Crystal & Symmetry & System & Theory & Remark & Result \\
\hline
CoPd2Pt5 & I4/mmm & - & r2SCAN & - & bulk modulus B_0 234 GPa \\
Li2BaAs2 & I4/mmm & - & r2SCAN & - & in-plane (ab) electron effective mass 0.80 m_e; c-axis electron effective mass 0.23 m_e \\
In5Bi3 & Cmmm & - & r2SCAN+rVV10 & - & N(E_F) including spin-orbit coupling 0.55 per eV per atom \\
ordered Sc0.25In0.5Al0.25N & C2/m & - & r2SCAN & - & length of lattice vector a 10.49 Å; cell parameter along the b axis 3.171 Å; unit-cell edge length c 5.497 Å; density ρ 6.594 g/cc; mean distance to the closest neighbouring atom 2.177 Å; ∠(a, c) of the conventional cell 100.1 degrees \\
Nb2RuPtSn2 & I-42d & - & r2SCAN & - & cell volume per atom 19.9 Å^3/atom \\
La6CuAu & I4/mmm & - & r2SCAN & - & E_coh 4.10 eV per atom; density ρ 7.13 g/cc; formation energy with SOC -0.241 eV per atom \\
Ba2Te3 & P-1 & - & r2SCAN+rVV10 & - & average phonon frequency of the Ba atoms 76 cm⁻¹; average phonon frequency of the Te atoms 82 cm⁻¹ \\
BaTaF7 & Pa-3 & - & r2SCAN & - & enthalpy of formation -3.85 eV per atom \\
Rb3Sm2ErTe6 & C2/m & - & r2SCAN+rVV10 shifted to the HSE06 gap & - & n(0) 2.48; ε_∞ 6.14; real refractive index (589 nm) 2.78; long-wavelength birefringence 0.161; refractive-index anisotropy at 589 nm 0.296; threshold energy for direct absorption of 1 per micrometer 2.79 eV \\
U2Ni2In & P4/mbm & (001) biaxial strain, ε = +1.6% & LDA & - & cell volume per atom 17.8 Å^3/atom \\
AlTi4N3 & P63/mmc & - & r2SCAN + SOC & The undoped crystal's own electrons and holes change the coefficient by 10 μV/K or more up to 10²¹ per cm³ at 300 K, up to 10²¹ at 600 K and up to 10²¹ at 900 K, and the second set's often at heavier doping and lower temperature too. Those values, of which some even have their sign reversed, hang on the overlap, and on giving electrons and holes the same relaxation time. r2SCAN can close a real gap. HSE06 gives these bands no gap & undoped Seebeck coefficient at 600 K -30 μV/K; undoped Seebeck coefficient at 900 K -42 μV/K \\
Li6WN4 & P42/nmc & - & r2SCAN & - & bulk/shear modulus ratio 1.22; longitudinal acoustic velocity 6.58 km s⁻¹; transverse elastic wave velocity v_t 4.11 km s⁻¹; average acoustic velocity 4.53 km s⁻¹; θ_D 630 K; amorphous limit of the lattice thermal conductivity 1.8 W/mK \\
CdScInCl6 & P312 & - & r2SCAN+rVV10 & - & hull distance 27 meV/atom; E_coh 3.58 eV per atom; density ρ 3.14 g/cc \\
ScZn4 & I4/mmm & - & r2SCAN & - & ratio of absorption cross-section to particle volume for a small sphere suspended in water at wavelengths of 400 to 700 nm 18 μm²/μm³; ratio of absorption cross-section to particle volume for a small sphere suspended in water at wavelengths of 700 to 1350 nm 5.0 μm²/μm³ \\
Y3Sc2AlN6 & C2/m & - & MACE-MPA-0 (machine-learned potential) & - & polycrystalline shear modulus in the Voigt-Reuss-Hill approximation 113.7 GPa; Young's modulus E in the Hill approximation 282.4 GPa; Poisson's ratio from the Hill-averaged bulk and shear moduli 0.242; speed of sound (longitudinal, polycrystalline) 8.118 km s⁻¹; S-wave velocity of the polycrystalline material 4.739 km s⁻¹; Debye characteristic temperature from elastic data 669.3 K \\
Tm4RhAg & F-43m & - & r2SCAN & - & enthalpy of formation -0.53 eV per atom \\
LaMnOSe2 & C2/m & - & r2SCAN & - & bare plasma frequency ω_pl 2.00 eV; square root of the mean-square Fermi velocity 3.36 ×10⁵ m/s; bulk resistivity × electron mean free path 48.6 ×10⁻¹⁶ Ω m²; lowest plasma frequency ω_p 1.80 eV; largest principal plasma frequency 2.14 eV; best-axis ρλ 45.5 ×10⁻¹⁶ Ω m² \\
SrCo2GeO6 & P63/m & - & r2SCAN+U & - & density ρ 5.09 g/cc; energy relative to competing phases -17 meV/atom \\
ZrV2O6 & Cm & - & r2SCAN+U and HSE06 & signs depend on the cell's orientation & d11 -3.3 pC/N; d12 2.1 pC/N; d13 3.7 pC/N; d15 11.3 pC/N; d24 11.9 pC/N; d26 8.4 pC/N \\
BaZnPF & P4/nmm & C on the P site & HSE06 & further charges may be stable & (0/1−) level relative to the valence band maximum 0.64 eV; (0/1−) level's depth below the conduction band minimum 0.58 eV \\
BiS2 & C2/m & vacant S site, 4i position, fractional coordinates 0.42, 0, 0.47 & r2SCAN+rVV10 with HSE06 band edges & - & 0–0 transition energy for hole capture starting from charge state -2 1.02 eV; Franck-Condon shift d_FC for capture of a hole by a center of charge -2 0.51 eV; mean phonon energy E_ph for capture of a hole by the -2 charge state 13 meV; lower limit on the Huang–Rhys factor for hole capture by a center of charge -2 38.5; classical barrier for nonradiative hole capture in charge state -2 0.13 eV; free-to-bound emission peak (radiative hole capture, initial q = -2) 0.51 eV \\
Ca3Al3NbSi2O14 & P321 & H interstitial & r2SCAN with HSE06 band edges & - & 0–0 transition energy for hole capture starting from charge state 0 4.22 eV; Franck-Condon shift d_FC for capture of a hole by a center of charge 0 1.18 eV; mean phonon energy E_ph for capture of a hole by the 0 charge state 90 meV; lower limit on the Huang–Rhys factor for hole capture by a center of charge 0 13.1; classical barrier for nonradiative hole capture in charge state 0 1.96 eV; free-to-bound emission peak (radiative hole capture, initial q = 0) 3.04 eV \\
Rb3FeO3 & C2/m & for T = 300 K & r2SCAN+U & - & lattice component of thermal conductivity (κ_l) 0.94 W/mK; lattice thermal conductivity without isotope scattering 0.94 W/mK; lattice contribution to the thermal conductivity with 100 nm grains 0.84 W/mK; lattice thermal diffusivity 0.52 mm²/s; constant-volume volumetric heat capacity ρc_v 1.81 MJ/(m³ K); heat-capacity-weighted mean anharmonic linewidth relative to frequency (%) 6.6 \\
InI & Cmcm & - & r2SCAN+rVV10 & - & stiffness coefficient c44 9.9 GPa; stiffness coefficient c55 21.8 GPa; stiffness coefficient c66 10.8 GPa \\